- CdZn3S4 in P-43m, S on Cd's site: r²SCAN with HSE06 band edges number of unpaired electrons (q = +2) 0.00, number of unpaired electrons (q = +1) 1, number of unpaired electrons (q = 0) 0.00, number of unpaired electrons (q = -1) 1, number of unpaired electrons (q = -2) 0.00
- cubic Nb3Al2C(100) on a cubic Ni(100) substrate: r²SCAN+rVV10 interfacial work of separation 4.63 J/m², shortest nearest-neighbour distance across the interface 1.92 Å, Φ(film) − Φ(substrate) -0.94 eV
- Ag2Mo2O7 in P-1, Sr on Ag's site, site 2i at 0.23 0.73 0.54: HSE06 (remark: further charges may be stable) charge-state transition level (1+/0) referenced to the VBM 2.61 eV, donor ionization energy (1+/0) 0.47 eV
- TiCuGe in Pnma, orthorhombic: r²SCAN modulus of rigidity (G) 64.6 GPa, Young modulus 169 GPa, Poisson's ratio (μ) 0.31, density 7.09 g cm⁻³, bulk modulus under hydrostatic loading 148 GPa, AU 0.64
- BaLu2Te4 in Pnma, orthorhombic: HSE06 computed Eg 1.33 eV
- SnP2 in Cmmm, orthorhombic: r²SCAN unscreened Drude plasma frequency ħω_p 5.43 eV, minimum principal-axis bare plasma energy ħω_p,min 5.01 eV, lowest plasmon excitation energy 16.30 eV, interband absorption onset energy 0.48 eV, opaque-surface solar absorptance α_sol 48 %, T_lum (film thickness 10 nm) 30 %
- Ag2CdGeTe3Se in Cm, interstitial H, in the growth that favours it most: r²SCAN+rVV10 with HSE06 band edges (remark: further charges may be stable) defect formation energy of the +1 charge state for EF at the valence band edge 1.17 eV, defect formation energy of the -1 charge state for EF at the valence band edge 2.28 eV
- Cs3K2CuSb2 in R-3m, rhombohedral: r²SCAN+rVV10 average atomic basin volume of cesium from Bader analysis 39.5 Å^3, average atomic basin volume of potassium from Bader analysis 24.1 Å^3, average atomic basin volume of copper from Bader analysis 23.9 Å^3, average atomic basin volume of antimony from Bader analysis 60.4 Å^3